First-principles data

## La2NTe (P4/nmm)
r2SCAN+rVV10 results
energy above hull: 0.0 meV/atom
cohesive energy: 5.70 eV/atom
states at Fermi level: 0.45 per eV per atom
unenhanced Sommerfeld coefficient: 4.28 mJ/(mol K²)
density: 6.61 g/cm³
formation energy with spin-orbit coupling: -1.753 eV/atom

## NaNdS2 (R-3m)
r2SCAN results
vibrational entropy (50 K): 12.8 J/(mol K)
vibrational entropy (100 K): 43.2 J/(mol K)
vibrational entropy (200 K): 96.0 J/(mol K)
vibrational entropy (298 K): 132.4 J/(mol K)
vibrational entropy (600 K): 199.6 J/(mol K)
vibrational entropy (1000 K): 250.0 J/(mol K)